DFT results

[r2SCAN+U shifted to the HSE06 gap] InGa2MoO6 (C2/c): n(589 nm) at 5° from the a axis = 2.04, refractive index along the b axis at 589 nm = 2.09, refractive index at 589 nm nearly normal to the ab plane = 2.13